First-principles data

| Compound | Space group | Theory | Result |
|---|---|---|---|
| UV2 | P6/mmm | HSE | unit cell volume (3 atoms) 48.77 Å³; volume per atom 16.26 Å³ |
| Cd4HgSeTe4 | I-4 | r²SCAN | unit cell volume (20 atoms) 678.9 Å³ |
| palladium aluminate (PdAl2O4) | P2/m | r2SCAN+rVV10 | unit cell volume (77 atoms) 782.3 Å³ |
| sinoite (disilicon dinitride oxide) | - | PET-MAD-S 1.6 (machine-learned potential) | unit cell volume 238.1 Å³; number of atoms in the cell 20 |
| Sc2GeSiO7 | Cm | SevenNet-l3i5 (machine-learned potential) | unit cell volume (22 atoms) 271.2 Å³ |
| Ba3Mg3Cu2Au | P-6 | PET-OMAD-S (machine-learned potential) | unit cell volume 248.1 Å³; number of atoms in the cell 9 |
| Sc2AuAlGe2 | Pmm2 | vdW-DF | unit cell volume (Z = 1) 116.3 Å³; volume per atom 19.38 Å³ |
| K2NaBiO4 | P2/c | GGA-PBE | unit cell volume 260.0 Å³; number of atoms in the cell 16 |